TPSS predicts that Al3NiCo2 (P3m1, No. 156) (remark: another spin order may be lower) has a total magnetic moment per formula unit of 3.46 μB.

r2SCAN+rVV10 gives PuBaTlCl6 (P-31c, No. 163) a net magnetic moment of 5.00 μB per formula unit.

r2SCAN meta-GGA gives SnTiMg2 (P4/mmm, No. 123) a magnetic moment per formula unit of 0.00 μB.

r2SCAN+U predicts that CoAgRb2O4 (Amm2, No. 38) has a total spin moment per formula unit of 0.00 μB.

r2SCAN meta-GGA predicts that WRu3Ga2 (I4/mmm) has a magnetic moment of 0.00 μB per formula unit.

r2SCAN meta-GGA predicts that SnPbGe2Se4 (Pm, No. 6) has a net magnetic moment of 0.00 μB/formula unit.

r2SCAN+U gives NiFe2Ti3P6O24 (P1, No. 1) a magnetic moment of 6.00 μB per formula unit.

r2SCAN meta-GGA predicts that NiPdBa2Sb2 (P-6m2, No. 187) has a net magnetic moment per f.u. of 0.49 Bohr magnetons.

r2SCAN meta-GGA predicts that Hf4Cr2In5 (P2/m) has a net moment of 5.0 μB/formula unit.

r2SCAN meta-GGA predicts that AlCuTaH (P4/nmm, No. 129) has a net moment per formula unit of 0.00 μB.

HSE06 hybrid DFT gives PtHg2F6 (I4/mmm, No. 139) a magnetic moment of 0.00 μB per formula unit.

r2SCAN meta-GGA predicts that CaN6 (Fddd, No. 70) has a total spin moment per formula unit of 0.00 μB.

revPBE+D3 predicts that C15 V2Hf (Fd-3m, No. 227) has a net magnetic moment of 0.00 μB per formula unit.

r2SCAN meta-GGA predicts that PdY (Pm-3m, No. 221) has a magnetic moment per formula unit of 0.00 μB.

HSE06 hybrid DFT gives AuTlF2 (I4/mcm, No. 140) a total magnetic moment of 0.00 μB per formula unit.

r2SCAN meta-GGA predicts that Cu3AsS3 (R3c) has a magnetic moment of 0.00 μB per formula unit.

r2SCAN meta-GGA predicts that Ta3VW (C2/m) has a total magnetic moment of 0.00 μB per formula unit.

r2SCAN meta-GGA gives Fe2Ir4Pt3 (C2/m) (remark: not the ground state) a total magnetic moment of 8.00 μB per formula unit.

r2SCAN+rVV10 predicts that BaNI (C2/m, No. 12) has a total spin moment of 0.19 μB per formula unit.

r2SCAN meta-GGA predicts that Mg2NbN3 (I4/m) has a magnetic moment of 0.00 μB per formula unit.

r2SCAN+rVV10 gives H6O2KAl3F12 (R-3m, No. 166) a total spin moment per formula unit of 0.00 μB.

r2SCAN+rVV10 gives BeSr2SbAs (I4_122, No. 98) a magnetic moment of 0.00 μB per formula unit.

PBE+D3 predicts that B19 TiPt (Pmma) has a magnetic moment per formula unit of 0.00 μB.

r2SCAN meta-GGA gives Hf4ZnN3 (P6_3/mmc, No. 194) a total magnetic moment of 0.00 μB/formula unit.